{"formula": "MgFeRh₂", "sg": "Fm-3m", "xc": "r²SCAN", "intensity reflection coefficient at 450 nm [%]": 62, "intensity reflection coefficient at 550 nm [%]": 60, "intensity reflection coefficient at 633 nm [%]": 59, "intensity reflection coefficient at 650 nm [%]": 59}